Calculations on Ba₃Sc(CO₃)F₇ in Cmcm, No. 63 with an estimate of Ce³⁺'s light (r2SCAN+U ΔSCF and a learned potential's force constants) yield an estimated Stokes shift for trivalent cerium of 0.22 eV and an estimated FWHM of each of the two Ce³⁺ emission bands at 300 K of 190 meV.